At the HSE level, P-4m2 AlInAs2 (100) [zincblende (110)]/F-43m CuBr (110) (remark: not checked against measurements) shows a valence offset (film less substrate) of 0.70 eV and a conduction offset (film less substrate) of -0.07 eV.
According to r2SCAN+rVV10 with HSE06 band edges, Pm-3m KZnF3 (110)/Fm-3m CaF2 (110) has a valence offset (film less substrate) of 0.94 eV and a conduction offset (film less substrate) of -2.17 eV.
At the r2SCAN+rVV10 with HSE06 band edges level, P21/m HfS3(001) on Fm-3m YN(100) shows a valence offset (film less substrate) of -1.36 eV and a conduction offset (film less substrate) of -0.49 eV.
At the r2SCAN+rVV10 with HSE06 band edges level, P-4m2 AlGaAs2(001) [zincblende (100)] on Pnma GeSe(001) shows a valence offset (film less substrate) of 0.20 eV and a conduction offset (film less substrate) of 0.62 eV.
At the r2SCAN+rVV10 with HSE06 band edges level, Fd-3m ZnCr2O4 (100)/I4/m Ba2CaWO6 (001) shows a valence offset (film less substrate) of -0.13 eV and a conduction offset (film less substrate) of -0.12 eV.
At the r2SCAN+rVV10 with HSE06 band edges level, I4_1/a SrZnF4 (001)/Fdd2 TiP2S6 (100) shows a valence offset (film less substrate) of -2.69 eV and a conduction offset (film less substrate) of 2.64 eV.
According to r2SCAN+rVV10 with HSE06 band edges, Fd-3m Ca2Nb2O7 (110)/F-43m ZnS (110) has a valence offset (film less substrate) of -0.34 eV and a conduction offset (film less substrate) of -0.82 eV.
At the r2SCAN+rVV10 with HSE06 band edges level, Fd-3m Si (111)/I4_1/a NbO2 (101) shows a valence offset (film less substrate) of 0.55 eV.